First-principles data

SevenNet-0 (machine-learned potential) predicts that intermetallic Sc₃Au₂Cu in P4/mmm has a cell volume V of 113.9 Å³ and a number of formula units Z of 1. GGA-PBEsol predicts that Ca₃Cd₂Se₄Te in Cm has a cell volume V (20 atoms) of 510.4 Å³.